DFT results

| compound | space group | theory | result |
|---|---|---|---|
| SrZrSi2O7 | C2 | vdW-DF3-opt2 | cell volume (Z = 2) 286.0 Å³; volume per atom 13.00 Å³ |
| FeGa | Pm-3m | MACE-MPA-0 (machine-learned potential) | cell volume (2 atoms) 24.98 Å³ |
| Ta<sub>2</sub>NbRh<sub>9</sub> intermetallic | P-3m1, trigonal | r2SCAN+rVV10 | cell volume 171.6 Å³; number of formula units Z 1 |
| β-BLuO<sub>3</sub> | - | DFT-r2SCAN | cell volume (hexagonal axes) 338.1 Å³; number of atoms in the cell 30; volume per atom 11.27 Å³ |
| CsNiRu<sub>2</sub>Sb<sub>3</sub> (cesium nickel ruthenium antimonide) | Immm, orthorhombic | r2SCAN+rVV10 | cell volume (Z = 4) 789.6 Å³ |
| HInKSb | R3m, rhombohedral | r2SCAN+rVV10 | cell volume (hexagonal axes, 12 atoms) 343.6 Å³ |
| YAu<sub>4</sub>Ag<sub>2</sub> intermetallic | I4/mmm, tetragonal | DFT (LDA) | cell volume 255.6 Å³; number of formula units Z 2; volume per atom 18.25 Å³ |
| ScIr<sub>2</sub>Pb intermetallic | Fm-3m, cubic | DFT-PBEsol | cell volume (16 atoms) 275.1 Å³; volume per atom 17.20 Å³ |
| CoCuSn<sub>2</sub> intermetallic | P-6m2, hexagonal | PET-MAD-S 1.6 (machine-learned potential) | cell volume (Z = 2) 140.9 Å³; volume per atom 17.61 Å³ |
| calcite-type BGaO<sub>3</sub> | - | DFT-r2SCAN | cell volume (hexagonal axes, 30 atoms) 257.1 Å³ |
| Sr-åkermanite (MgO<sub>7</sub>Si<sub>2</sub>Sr<sub>2</sub>) | - | DFT-r2SCAN | cell volume (Z = 2) 331.4 Å³ |
| Mo | Im-3m | DFT-r2SCAN | cell volume 31.28 Å³; number of atoms in the cell 2; volume per atom 15.64 Å³ |